We ran PBEsol+DMFT on CaMoAsO6 (No. 149) and found that its electronic heat capacity coefficient γ is 25.938 mJ/(mol K²).
When RuAl3 (P63/mmc) is calculated with PBEsol+DMFT, the electronic heat capacity coefficient γ is 2.512 mJ/(mol K²).
We ran PBEsol+DMFT on Ti4N (Pm-3m) and found that its electronic heat capacity coefficient γ is 15.040 mJ/(mol K²).
When La2FeGe4 (No. 38) is calculated with PBEsol+DMFT, the electronic heat capacity coefficient γ is 31.703 mJ/(mol K²).
When Ru5Ni3Ir3Co (No. 44) is calculated with PBEsol+DMFT, the electronic heat capacity coefficient γ is 50.87 mJ/(mol K²).
When IrCo11 (No. 189) is calculated with PBEsol+DMFT, the electronic heat capacity coefficient γ is 152.5 mJ/(mol K²).
We ran PBEsol+DMFT on ZrTiCo2Si2 (No. 74) and found that its electronic heat capacity coefficient γ is 16.800 mJ/(mol K²).
We ran PBEsol+DMFT on NbMoSeTe3 (No. 156) ((0001) in-plane biaxial strain of +1.5%) and found that its electronic heat capacity coefficient γ is 11.118 mJ/(mol K²).